DFT results

* orthorhombic V₈NiPd [Cmmm]: PET-OMat-S (machine-learned potential) (remark: doubtful: the cell and its end members may not have kept one structure) energy of mixing ΔE_mix (reference states: V₄Pd and V₄Ni, both in space group I4/mmm) 14.44 meV atom⁻¹